Sr2NiPtIn4 [No. 38] by r²SCAN → stiffness matrix element C11 99.6 GPa, stiffness matrix element C12 55.7 GPa, stiffness matrix element C13 31.7 GPa, stiffness matrix element C22 109 GPa, stiffness matrix element C23 39.8 GPa, stiffness matrix element C33 63.5 GPa
Ti5WZn4 [No. 123] by r²SCAN → compression modulus 127 GPa
TiO [P-6m2] by r2SCAN+U → reflectance at 450 nm 54 %, reflectance at 550 nm 56 %, reflectance at 633 nm 51 %, reflectance at 650 nm 50 %
YScNiZn [No. 216] by r²SCAN → unscreened Drude plasma energy 4.27 eV, lowest volume plasmon energy Ep 12.98 eV, solar absorptance αs (opaque) 42 %, visible light transmittance of a 10 nm film 38 %, mean imaginary part of the interband dielectric function from 800 to 2500 nm 25
Zr0.6Y0.4O1.8/GaN heterojunction by r2SCAN with hybrid band edges (remark: a learned potential made the glass) → ΔEv (barrier for holes) 1.15 eV
LaZn2Ga2 [I4/mmm] by r²SCAN → interband ε2 at 0.5 eV 15, interband ε2 at 0.75 eV 22, interband ε2 at 1 eV 30, interband ε2 at 1.25 eV 28, interband ε2 at 1.5 eV 23, interband ε2 at 2 eV 23
In2Ga2PAs3 [P3m1] by vdW-DF3-opt2 (remark: without LO-TO splitting) → maximum zone-center phonon frequency (no LO-TO splitting) 312 cm^-1
Ge/Al0.8125Ga0.1875As0.4375P0.5625 on Ge(110) by HSE06 + SOC (remark: this method failed a lab check: barrier for electrons) → conduction band discontinuity ΔEc (positive if higher in Al0.8125Ga0.1875As0.4375P0.5625) -0.0278 eV
ScInSi2O7 [No. 74], -3% biaxial strain in the (001) plane by HSE06 → calculated smallest valence-to-conduction band gap at the same k-point 5.312 eV
Sc5PSe4 (100) [No. 87], 12.8 Å film by HSE06 → DOS near EF (about ±0.2 eV) 0.426 states/eV per atom
Ce7Ni3 [No. 186] by r²SCAN → principal component of the electric field gradient at the nickel site 6.30 ×10²¹ V/m², asymmetry parameter of the electric field gradient at Ni 0.78, magnitude of e²qQ/h at the Ni site 24.7 MHz, highest NQR transition frequency for Ni 13.5 MHz
Sr3CaGa2 [No. 71] by r²SCAN → principal component of the electric field gradient at the gallium site 5.15 ×10²¹ V/m², magnitude of e²qQ/h at the Ga site 21.3 MHz, highest NQR transition frequency for Ga 11.0 MHz
TiFeN [No. 129], spins parallel by sX-LDA → maximum local spin moment 3.552 Bohr magnetons
GaHf3N2 [No. 194] by r²SCAN → compression modulus 197 GPa
MgNi12Al3 [No. 123] by r²SCAN → compression modulus 187 GPa
amorphous silicon aluminum oxynitride (Al/(Si+Al) = 0.48, N/(N+O) = 0.16) by r²SCAN (remark: a learned potential made the glass) → ΔEf -2.654 eV atom⁻¹
amorphous Zn0.76Ga0.24O1.12 by r2SCAN+rVV10 (remark: a learned potential made the glass; this method failed its lab check; its conductivities tend to be low) → harmonic Allen-Feldman heat conductivity at 300 K 0.773 W/(m·K), α(300 K) 0.290 mm²/s
Yb2Co(SO4)2(TeO3)2 [No. 2] by r2SCAN+U → mh* (9° from a) 4.0 m0, effective mass of holes at 13° to the c-axis 19 m0
RbLiPbS2 [C2/m] by r2SCAN+rVV10 → energy above the ground-state hull 21 meV per atom, energy of cohesion 3.45 eV atom⁻¹, crystallographic density Dx 4.29 g/cm³, E_form (SOC) -1.071 eV atom⁻¹
Cd2BeO3 [No. 36], at 300 K by r²SCAN → cubic anharmonic force as a percentage of the harmonic force at classical thermal displacements 19, percentage share of four-phonon interactions in the scattering of heat-conducting phonons 13, tunnelling contribution as a percentage of thermal conductivity 5
Sn0.758Ti0.242Se2 [P-3m1], random alloy by HSE06 → calculated energy band gap 0.84 eV
MgRh6Ge4 [No. 187] by r²SCAN → principal component of the electric field gradient at the magnesium site -0.47 ×10²¹ V/m², asymmetry parameter of the electric field gradient at Mg 0.00, magnitude of e²qQ/h at the Mg site 2.27 MHz, highest NQR transition frequency for Mg 0.681 MHz
C12H12Br4CuN2 [P-1], +1.6% biaxial strain in the (100) plane by MVS (remark: doubtful: a missing or small moment may come from starting with too little spin, or none) → DOS near EF (about ±0.4 eV) 0.080 states/eV per atom
ZrMo2(100) [Fd-3m]/AgAuF4(100) [I4/mcm] by r2SCAN+rVV10 → shortest interatomic distance across the interface 1.94 Å, interfacial dipole -3.08 eV